We ran PBE+D3(BJ) on ScTaCl8 (space group P2) and found that its unit cell volume is 262.6 Å³ and its number of atoms in the cell is 10.
We ran DFT (r2SCAN) on Ni9Sn2Te2 (space group I4mm) and found that its unit cell volume is 371.8 Å³, its number of atoms in the cell is 26 and its volume per atom is 14.30 Å³.